Q: What does r2SCAN+rVV10 give for RbK2Tl2Cl5 [Immm]?
A: The a-axis electron effective mass is 0.50 mₑ and the electron effective mass m_e* along the b direction is 1.6 mₑ.